Simulation summary

[r²SCAN] Zn3Ni20P6 [Fm-3m, no. 225]: E above hull = 21 meV per atom, atomization energy per atom = 4.46 eV/atom, Fermi-level density of states = 0.29 per eV per atom, Sommerfeld parameter γ from the bare DOS at E_F = 19.4 mJ/(mol K²), density = 7.92 g/cm^3
[r2SCAN+rVV10] ScLa3Ba3Te8 [R-3m, no. 166]: E above hull = 64 meV per atom, atomization energy per atom = 4.75 eV/atom, Fermi-level density of states = 0.39 per eV per atom, Sommerfeld parameter γ from the bare DOS at E_F = 13.7 mJ/(mol K²), density = 5.37 g/cm^3, energy of formation including the spin-orbit interaction = -1.837 eV/atom
[r²SCAN] IrBi2O6 [P42/mnm, no. 136]: E above hull = 57 meV per atom, atomization energy per atom = 4.20 eV/atom, Fermi-level density of states = 0.17 per eV per atom, Sommerfeld parameter γ from the bare DOS at E_F = 3.69 mJ/(mol K²), density = 9.25 g/cm^3, energy of formation including the spin-orbit interaction = -0.913 eV/atom
[r²SCAN] InCeOSe2 [P4/nmm, no. 129]: E above hull = 0.0 meV per atom, atomization energy per atom = 4.88 eV/atom, Fermi-level density of states = 0.62 per eV per atom, Sommerfeld parameter γ from the bare DOS at E_F = 7.30 mJ/(mol K²), density = 6.47 g/cm^3
[r²SCAN] PtPd6Ni [P4/mmm, no. 123]: E above hull = 37 meV per atom, atomization energy per atom = 4.37 eV/atom, Fermi-level density of states = 1.21 per eV per atom, Sommerfeld parameter γ from the bare DOS at E_F = 22.80 mJ/(mol K²), density = 12.74 g/cm^3, energy of formation including the spin-orbit interaction = 0.000 eV/atom
[r²SCAN] TiCrNiS4 [Imma, no. 74]: E above hull = 4 meV per atom, atomization energy per atom = 4.64 eV/atom, Fermi-level density of states = 0.12 per eV per atom, Sommerfeld parameter γ from the bare DOS at E_F = 1.89 mJ/(mol K²), density = 3.97 g/cm^3
[r²SCAN] Rh6Hf5Mg [Immm, no. 71]: E above hull = 41 meV per atom, atomization energy per atom = 6.41 eV/atom, Fermi-level density of states = 0.59 per eV per atom, Sommerfeld parameter γ from the bare DOS at E_F = 16.7 mJ/(mol K²), density = 12.55 g/cm^3, energy of formation including the spin-orbit interaction = -0.899 eV/atom
[r2SCAN+U] CrAc2CeO6 [Fm-3m, no. 225]: E above hull = 243 meV per atom, Fermi-level density of states = 0.17 per eV per atom, Sommerfeld parameter γ from the bare DOS at E_F = 4.1 mJ/(mol K²), density = 8.32 g/cm^3, total DOS at the Fermi energy calculated with SOC = 0.18 per eV per atom
[r²SCAN] CuPdCaAs2 [I-4m2, no. 119]: E above hull = 40 meV per atom, atomization energy per atom = 3.85 eV/atom, Fermi-level density of states = 0.24 per eV per atom, Sommerfeld parameter γ from the bare DOS at E_F = 2.80 mJ/(mol K²), density = 6.54 g/cm^3
[r²SCAN] PtCa3 [Pnma, no. 62]: E above hull = 5 meV per atom, atomization energy per atom = 3.62 eV/atom, Fermi-level density of states = 0.56 per eV per atom, Sommerfeld parameter γ from the bare DOS at E_F = 5.28 mJ/(mol K²), density = 4.31 g/cm^3, energy of formation including the spin-orbit interaction = -0.617 eV/atom
[r²SCAN] AlRuCe2 [P63cm, no. 185]: E above hull = 0.0 meV per atom, atomization energy per atom = 4.99 eV/atom, Fermi-level density of states = 1.06 per eV per atom, Sommerfeld parameter γ from the bare DOS at E_F = 9.96 mJ/(mol K²), density = 7.80 g/cm^3
[r²SCAN] Sr3Zn2Al4 [C2/m]: E above hull = 52 meV per atom, atomization energy per atom = 2.77 eV/atom, Fermi-level density of states = 0.36 per eV per atom, Sommerfeld parameter γ from the bare DOS at E_F = 7.65 mJ/(mol K²), density = 3.59 g/cm^3
[r²SCAN] FeMnCr [I4mm, no. 107]: E above hull = 95 meV per atom, atomization energy per atom = 3.70 eV/atom, Fermi-level density of states = 0.42 per eV per atom, Sommerfeld parameter γ from the bare DOS at E_F = 2.97 mJ/(mol K²), density = 7.13 g/cm^3
[r²SCAN] PtCo4Ti [F-43m, no. 216]: E above hull = 53 meV per atom, atomization energy per atom = 5.16 eV/atom, Fermi-level density of states = 1.11 per eV per atom, Sommerfeld parameter γ from the bare DOS at E_F = 15.66 mJ/(mol K²), density = 10.73 g/cm^3, energy of formation including the spin-orbit interaction = -0.280 eV/atom
[r²SCAN] β-Mn-type Re2Mo3C: E above hull = 82 meV per atom, atomization energy per atom = 6.59 eV/atom, Fermi-level density of states = 0.80 per eV per atom, Sommerfeld parameter γ from the bare DOS at E_F = 11.28 mJ/(mol K²), density = 13.59 g/cm^3, energy of formation including the spin-orbit interaction = 0.008 eV/atom
[r2SCAN+rVV10] VPd3Te4 [R3m, no. 160]: E above hull = 138 meV per atom, atomization energy per atom = 3.85 eV/atom, Fermi-level density of states = 0.43 per eV per atom, Sommerfeld parameter γ from the bare DOS at E_F = 8.08 mJ/(mol K²), density = 6.90 g/cm^3, energy of formation including the spin-orbit interaction = -0.300 eV/atom
[r²SCAN] MnTiYSi2 [I-4m2, no. 119]: E above hull = 59 meV per atom, atomization energy per atom = 4.97 eV/atom, Fermi-level density of states = 0.53 per eV per atom, Sommerfeld parameter γ from the bare DOS at E_F = 6.20 mJ/(mol K²), density = 4.73 g/cm^3
[r²SCAN] NiHf3Sb7 [Pnma, no. 62]: E above hull = 28 meV per atom, atomization energy per atom = 4.20 eV/atom, Fermi-level density of states = 0.27 per eV per atom, Sommerfeld parameter γ from the bare DOS at E_F = 6.9 mJ/(mol K²), density = 9.69 g/cm^3, energy of formation including the spin-orbit interaction = -0.426 eV/atom
[r²SCAN] Ni2FeScC [P4/mmm, no. 123]: E above hull = 138 meV per atom, atomization energy per atom = 5.33 eV/atom, Fermi-level density of states = 0.51 per eV per atom, Sommerfeld parameter γ from the bare DOS at E_F = 5.95 mJ/(mol K²), density = 6.67 g/cm^3
[r²SCAN] Zr2N [R-3m]: E above hull = 76 meV per atom, atomization energy per atom = 6.69 eV/atom, Fermi-level density of states = 0.34 per eV per atom, Sommerfeld parameter γ from the bare DOS at E_F = 2.40 mJ/(mol K²), density = 6.63 g/cm^3
[r²SCAN] Ba3Zn4Ge4 [Immm]: E above hull = 9 meV per atom, atomization energy per atom = 3.02 eV/atom, Fermi-level density of states = 0.22 per eV per atom, Sommerfeld parameter γ from the bare DOS at E_F = 5.6 mJ/(mol K²), density = 5.89 g/cm^3
[r²SCAN] Ba4Zn3Al [Pmm2]: E above hull = 11 meV per atom, atomization energy per atom = 2.22 eV/atom, Fermi-level density of states = 0.67 per eV per atom, Sommerfeld parameter γ from the bare DOS at E_F = 12.64 mJ/(mol K²), density = 4.54 g/cm^3
[r²SCAN] ZnTh2 [I4/mcm, no. 140]: E above hull = 0.0 meV per atom, atomization energy per atom = 4.62 eV/atom, Fermi-level density of states = 0.91 per eV per atom, Sommerfeld parameter γ from the bare DOS at E_F = 6.48 mJ/(mol K²), density = 10.9 g/cm^3, energy of formation including the spin-orbit interaction = -0.176 eV/atom
[r²SCAN] Al4Ga5Ag2 [C2/m, no. 12]: E above hull = 130 meV per atom, atomization energy per atom = 3.00 eV/atom, Fermi-level density of states = 0.33 per eV per atom, Sommerfeld parameter γ from the bare DOS at E_F = 8.5 mJ/(mol K²), density = 5.79 g/cm^3